{"formula": "SnPdTm", "sg": "Pnma", "xc": "r2SCAN", "CIELAB lightness": 74, "colour parameter a*": 2, "yellowness (b*)": 10, "chroma (C*ab)": 10}
{"formula": "Lu3GeV7WO24", "sg": "P1", "xc": "HSE06", "ΔHf [eV/atom]": -2.7}
{"formula": "Ge3As2P", "sg": "C2/m", "xc": "r2SCAN+rVV10", "E_exf per unit area [meV/Å²]": 19.0, "energy cost per atom of exfoliating a layer [meV per atom]": 65, "ionization potential of the 2D sheet [eV]": 5.69, "monolayer electron affinity [eV]": 3.79}
{"formula": "InB5O10H2", "sg": "C2", "xc": "r2SCAN", "max. phonon frequency [cm-1]": 2349, "frequency of the highest longitudinal optical (LO) mode at the Γ point [cm-1]": 2246, "average phonon frequency ⟨ω⟩ [cm-1]": 740, "Debye temperature from the mean lattice vibrational frequency [K]": 1420, "largest gap in the vibrational density of states (VDOS) [cm-1]": 491, "ZPVE [meV per atom]": 137.7}
{"formula": "SnGa2ZnSr", "sg": "Imm2", "xc": "r2SCAN", "average Bader charge of Sr [e]": 1.39, "average Bader charge of Zn [e]": -0.26, "average Bader charge of Ga [e]": -0.38, "average Bader charge of Sn [e]": -0.38}
{"formula": "Sn4RuMn", "sg": "I4/mcm", "xc": "r2SCAN", "modulus of the ruthenium nuclear quadrupole coupling e²Qq/h [MHz]": 7.24, "highest pure quadrupole resonance frequency of ruthenium [MHz]": 2.17, "electric field gradient (EFG) Vzz at tin nuclei [×10²¹ V/m²]": -9.51, "Sn quadrupolar asymmetry parameter ηQ": 0.71}
{"formula": "UBi3Rb3Te8", "sg": "R-3m", "xc": "r2SCAN+rVV10", "electric field gradient (EFG) Vzz at rubidium nuclei [×10²¹ V/m²]": -3.22, "Rb quadrupolar asymmetry parameter ηQ": 0.39, "modulus of the rubidium nuclear quadrupole coupling e²Qq/h [MHz]": 10.4, "highest pure quadrupole resonance frequency of rubidium [MHz]": 5.32, "electric field gradient (EFG) Vzz at bismuth nuclei [×10²¹ V/m²]": 9.08, "Bi quadrupolar asymmetry parameter ηQ": 0.59}
{"formula": "PuLa2Tl3Te6", "sg": "C2/m", "xc": "HSE06", "calculated VBM–CBM gap [eV]": 1.4}
{"formula": "Ni2GdP2", "sg": "I4/mmm", "xc": "MVS", "magnetization M [μB/atom]": 1.4}
{"formula": "Al2Ga2In2Sb5As", "sg": "P1", "xc": "PBEsol", "frequency of the highest optical mode at Γ in the computed cell [cm-1]": 324.0, "excess enthalpy over a mechanical mixture of Cc InGaAlAs3 and Cc InGaAlSb3 [meV per atom]": 6.147}
{"formula": "tetradymite-type Bi2Te2Se", "xc": "rev-vdW-DF2", "magnetization M [μB/atom]": 0.0}
{"formula": "BaNpP2O8", "sg": "C2/c", "xc": "r2SCAN", "P–O nearest-neighbor distance [Å]": 1.53, "Np–O nearest-neighbor distance [Å]": 2.29, "Ba–O nearest-neighbor distance [Å]": 2.73}
{"formula": "Fe5Ge3", "sg": "C2/c", "xc": "r2SCAN", "ΔHf [eV/atom]": 0.0}
{"formula": "CeLa3Tl4Se8", "sg": "R-3m", "xc": "r2SCAN+rVV10", "energy separation to the next valence band of the same spin [eV]": 0.59, "splitting between the highest spin-up and highest spin-down valence states [eV]": 0.57}
{"formula": "La2Rh3PdSi4", "sg": "P-4m2", "xc": "r2SCAN", "intraband plasma frequency [eV]": 3.89, "RMS Fermi velocity [×10⁵ m/s]": 3.74, "figure of merit ρ0λ [×10⁻¹⁶ Ω m²]": 13.2, "ħω_p,min [eV]": 2.39, "largest principal plasma frequency [eV]": 4.46, "product of resistivity and electron mean free path along the most favourable axis [×10⁻¹⁶ Ω m²]": 10.2}
{"formula": "Fm-3m Au(111) on P2/c ScNbO4(010)", "xc": "r2SCAN+rVV10", "remark": "this method failed a lab check: work of separation", "separation work [J m⁻²]": 0.64}